We ran DFT-r2SCAN on cubic ZnIrRhZr [F-43m] and found that its absorption of a small sphere in water (400 to 700 nm) is 14 μm²/μm³ and its absorption of a small sphere in water (700 to 1350 nm) is 4.1 μm²/μm³.